DFT results

At the r2SCAN+U level, calcium nickel oxide (CaNiO3) (space group P63/mmc) shows a volume of the unit cell (10 atoms) of 109.1 Å³.
At the r²SCAN level, SrCa(CO3)2 (space group Pmc21) shows a volume of the unit cell (20 atoms) of 246.2 Å³.
According to r2SCAN+rVV10, Zn2Sn2SbAs3 (space group C2) has a volume of the unit cell of 422.9 Å³ and a number of formula units Z of 2.
At the LDA level, CaMg2CdSe4 (space group I4/mmm) shows a volume of the unit cell (16 atoms) of 344.2 Å³ and a volume per atom of 21.51 Å³.